{"formula": "film of BaI2(100) on BiGaO3(001)", "xc": "r²SCAN+rVV10", "work of separation W_sep [J m-2]": 0.754, "closest atomic contact across the interface [Å]": 2.60, "interface dipole potential [eV]": 0.543}